- β-copper(II) niobate: r²SCAN 44 component of the elastic stiffness tensor in Voigt notation 67.1 GPa, 55 component of the elastic stiffness tensor in Voigt notation 57.4 GPa, 66 component of the elastic stiffness tensor in Voigt notation 77.5 GPa
- HgHo₂O₄ (C2/m): r²SCAN 46 component of the elastic stiffness tensor in Voigt notation -5.1 GPa
- CuSnOS (P4/nmm): r2SCAN+rVV10 (remark: elastically unstable) 11 component of the elastic stiffness tensor in Voigt notation 95.2 GPa, 12 component of the elastic stiffness tensor in Voigt notation 81.0 GPa, 13 component of the elastic stiffness tensor in Voigt notation 6.0 GPa, 33 component of the elastic stiffness tensor in Voigt notation 26.0 GPa, 44 component of the elastic stiffness tensor in Voigt notation -4.9 GPa, 66 component of the elastic stiffness tensor in Voigt notation 46.3 GPa
- nickel monoaluminide (P2₁3): r²SCAN 11 component of the elastic stiffness tensor in Voigt notation 312 GPa, 12 component of the elastic stiffness tensor in Voigt notation 99.3 GPa, 44 component of the elastic stiffness tensor in Voigt notation 82.3 GPa